Within HSE06, the (100) facet of Sc2IrO6 [#136] (top layer O, then 2 O, from the bulk band edges) is found to have a surface EA of 6.7 eV. Within PBEsol, the (010) facet of Cs2SrSn2Se4 [#12] (thickness t = 6.3 Å) (remark: doubtful: the cells may differ in a second way, such as a distortion that only some of them made, so their differences needn't come from the stated change) is found to have a surface EA of 2.7 eV. Within r2SCAN, the (10-10) facet of KAuF6 [#166] (top layer F, then 2 F and KAu, from the bulk band edges) is found to have a surface EA of 6.9 eV. The (001) facet of BaAg2CuV2O8 [#2] (top layer a half-occupied layer of Cu, then O, O, Ag, O, V, O and Ba, from the bulk band edges) was studied in r2SCAN, where its surface EA equals 4.7 eV. Within r2SCAN, the (01-12) facet of ScInO3 [#148] (top layer 2 O, then ScIn, from the bulk band edges) is found to have a surface EA of 2.4 eV. A 2D sheet of AsP [#12] (3-layer slab) was studied in vdW-DF, where its surface EA equals 4.2 eV. Within r2SCAN, the (11-20) facet of Ca3CoIrO6 [#167] (top layer 2 Ca, then 2 O, from the bulk band edges) is found to have a surface EA of 2.6 eV.